Calculated properties

crystal & space group & case & method & result \\
\hline
NbFeGe$_{2}$ (100) & P4/nmm, tetragonal & 7.2 Å slab & PBEsol+DMFT & γ 39.808 mJ/(mol K²) \\
NiZnCaF$_{6}$ & P4$_{2}$nm, tetragonal & - & r2SCAN+U & molar heat capacity at constant volume at 50 K 34.2 J/(mol K); molar heat capacity at constant volume at 100 K 93.6 J/(mol K); molar heat capacity at constant volume at 200 K 165.6 J/(mol K); molar heat capacity at constant volume at 298 K 193.5 J/(mol K); molar heat capacity at constant volume at 600 K 216.0 J/(mol K); molar heat capacity at constant volume at 1000 K 221.4 J/(mol K) \\
Al$_{4}$CuCo$_{3}$ & P2/m, monoclinic & - & PBEsol+DMFT & γ 15.376 mJ/(mol K²) \\
tin(IV) pyrophosphate (SnP$_{2}$O$_{7}$) & P$\bar{1}$, triclinic & - & r²SCAN & phonon entropy at 50 K 10 J/(mol K); phonon entropy at 100 K 38 J/(mol K); phonon entropy at 200 K 99 J/(mol K); phonon entropy at 298 K 154 J/(mol K); phonon entropy at 600 K 284 J/(mol K); phonon entropy at 1000 K 398 J/(mol K) \\
NiLaSi$_{2}$ & Cmmm, orthorhombic & - & r²SCAN & E$_{hull}$ 69 meV/atom; cohesive energy (E$_{coh}$) 5.24 eV atom⁻¹; total DOS at the Fermi energy 0.47 per eV per atom; band value of the electronic specific heat coefficient 4.44 mJ/(mol K²); density ρ 5.82 g/cc \\
RaAc2PtO5 & P4/mbm & - & r²SCAN & molar heat capacity at constant volume at 50 K 62.1 J/(mol K); molar heat capacity at constant volume at 100 K 117.0 J/(mol K); molar heat capacity at constant volume at 200 K 171.0 J/(mol K); molar heat capacity at constant volume at 298 K 194.4 J/(mol K); molar heat capacity at constant volume at 600 K 215.1 J/(mol K); molar heat capacity at constant volume at 1000 K 221.4 J/(mol K) \\
SnVMg$_{14}$ & Amm2, orthorhombic & - & r²SCAN & E$_{hull}$ 60 meV/atom; cohesive energy (E$_{coh}$) 1.98 eV atom⁻¹; total DOS at the Fermi energy 0.36 per eV per atom; band value of the electronic specific heat coefficient 13.6 mJ/(mol K²); density ρ 2.42 g/cc; ΔH$_{f}$ (incl. SOC) 0.011 eV atom⁻¹ \\
Ru2NiSi2 & P3m1 & - & PBEsol+DMFT & γ 15.470 mJ/(mol K²) \\